Computed values

With DFT-r2SCAN, we obtain for TcCoAl (#107) a B_0 of 216 GPa.
With PET-MAD-S 1.6 (machine-learned potential), we obtain for InAl₂ (#164) a B_0 of 66 GPa.
With DFT-r2SCAN, we obtain for Pd4Al9O16 (P-3m1) a B_0 of 202 GPa.
With r2SCAN+rVV10, we obtain for C₄H₁₃N₃NiO₆V₂ (#2) a B_0 of 19 GPa.
With PET-MAD-S 1.6+D3(BJ) (machine-learned potential), we obtain for FrAuS (Cmcm) (remark: doubtful: it relaxed to a cell whose proportions differ from the given one's by over 8%) a B_0 of 15 GPa.
With DFT-r2SCAN, we obtain for Zr₃O (#193) a B_0 of 133 GPa.
Calculations on Ba₁₂SrO₆(O₂)₇ (#107) with DFT-r2SCAN yield a B_0 of 75 GPa.
Calculations on Ni7P4 (P-6m2) with DFT-r2SCAN yield a B_0 of 189 GPa.
Calculations on Ag₂MgSnTe₄ (#121) with DFT-r2SCAN yield a B_0 of 40 GPa.
Calculations on Ta₂Nb₁₀SnC₄P₇ (#187) with DFT-r2SCAN yield a B_0 of 206 GPa.
With DFT-r2SCAN, we obtain for Au(SO₂)(AsF₆) (#14) a B_0 of 8 GPa.
With DFT-r2SCAN, we obtain for perovskite lanthanum tungsten nitride a B_0 of 182 GPa.
With DFT-r2SCAN, we obtain for RuO2 (Pbcn) a B_0 of 251 GPa. In the lab, RuO2 (rutile, P42/mnm) shows a bulk modulus of 270 GPa (K' assumed 4).
With DFT-r2SCAN, we obtain for La₂RhIn₈ (#123) a B_0 of 65 GPa.
With DFT-r2SCAN, we obtain for MgZrNi (#189) a B_0 of 107 GPa.
With DFT-r2SCAN, we obtain for SrIrAs (#109) a B_0 of 98 GPa.